First-principles data

| Formula | Space group | Functional | Remark | Result |
|---|---|---|---|---|
| LuB<sub>12</sub>H<sub>12</sub> | C2/c | r2SCAN | - | 5d orbital population per Lu atom (occupied states) 1.9; VBM-referenced center of mass of the occupied Lu 5d partial DOS -4.56 eV; 4f orbital population per Lu atom (occupied states) 14; VBM-referenced center of mass of the occupied Lu 4f partial DOS -6.54 eV; 2p orbital population per B atom (occupied states) 2.3; VBM-referenced center of mass of the occupied B 2p partial DOS -6.87 eV |
| CsNaNpF<sub>6</sub> | P-31c | r2SCAN+U | - | magnetisation μ<sub>0M</sub> 0.17 T |
| In<sub>3</sub>GaO<sub>6</sub> | R-3 | r2SCAN+rVV10 | - | formation energy per atom -1.95 eV atom⁻¹ |
| Pt<sub>2</sub>PdAl | P4/mbm | EAM (force field) | doubtful | average volume per atom 14.9 Å³ per atom |
| Tb5Tl3 | I4/mcm | r2SCAN | - | average imaginary part of the interband relative permittivity (800–2500 nm) 36 |
| C<sub>6</sub>H<sub>4</sub>CrErNO<sub>6</sub> | P2<sub>1</sub>2<sub>1</sub>2<sub>1</sub> | r2SCAN+rVV10 | 4f levels left out | ΔE<sub>hull</sub> 270 meV per atom; volumetric mass density 3.16 g/cc |
| V<sub>2</sub>CS | R-3m | r2SCAN | The state that began with all its spins parallel has lost its moments, and lies 20 meV per spin above this order in r2SCAN, which is far less than parallel spins do in the model. So its spins don't follow the model, and none of these values can be relied on | mean V spin magnetic moment including the spin polarization it induces 0.81 μ_B |
| rubidium tetraiodozincate | P2<sub>1</sub>/m | r2SCAN+rVV10 | - | stiffness coefficient c<sub>11</sub> 19.1 GPa; stiffness coefficient c<sub>12</sub> 5.4 GPa; stiffness coefficient c<sub>13</sub> 9.3 GPa; stiffness coefficient c<sub>22</sub> 22.3 GPa; stiffness coefficient c<sub>23</sub> 6.4 GPa; stiffness coefficient c<sub>33</sub> 23.5 GPa |